{"formula": "NbW3Ni4Ge4", "sg": "Pm", "xc": "r²SCAN", "electronic DOS in a window of about ±0.4 eV centered on the Fermi energy [states/eV per atom]": 0.433}
{"formula": "Cr3NbHf2N6", "sg": "P3m1", "case": "at 5 GPa", "xc": "PBEsol", "electronic DOS in a window of about ±0.4 eV centered on the Fermi energy [states/eV per atom]": 0.414, "degree of spin polarisation around E_F [%]": 16.75, "largest on-site spin moment [μB]": 2.351}
{"formula": "YScZnIn", "sg": "F-43m", "xc": "vdW-DF3-opt2", "electronic DOS in a window of about ±0.4 eV centered on the Fermi energy [states/eV per atom]": 0.724}
{"formula": "ordered Sr0.75Ca0.25Ag", "sg": "P4/mmm", "xc": "SCAN+rVV10", "electronic DOS in a window of about ±0.4 eV centered on the Fermi energy [states/eV per atom]": 0.674}
{"formula": "NbWIr6", "sg": "P-3m1", "xc": "PBEsol", "electronic DOS in a window of about ±0.4 eV centered on the Fermi energy [states/eV per atom]": 0.476}
{"formula": "Sn5Pb4Si3", "sg": "P3m1", "case": "on the lattice of Sn5Ge4Si3", "xc": "SCAN+rVV10", "electronic DOS in a window of about ±0.4 eV centered on the Fermi energy [states/eV per atom]": 0.171}
{"formula": "MgTiPd14", "sg": "P4/mmm", "case": "neutral point defect Mg_Pd (site 4 of 5), periodic cell with 32 atoms", "xc": "PBEsol", "remark": "doubtful: the average over energy may be far from the value at the Fermi level itself, and can even change the other way", "electronic DOS in a window of about ±0.4 eV centered on the Fermi energy [states/eV per atom]": 0.967}
{"formula": "Cu7P", "sg": "Fm-3m", "case": "neutral point defect P_Cu (next to 10 Cu and 2 P), periodic cell with 32 atoms", "xc": "r²SCAN", "electronic DOS in a window of about ±0.4 eV centered on the Fermi energy [states/eV per atom]": 0.298}